{"formula": "NaCl-type MnTe", "xc": "r2SCAN+rVV10", "cell volume V [Å³]": 194.5, "number of atoms in the cell": 8}
{"formula": "Ta4Ni2B", "sg": "Fd-3m", "xc": "PBE", "cell volume V (Z = 16) [Å³]": 1633}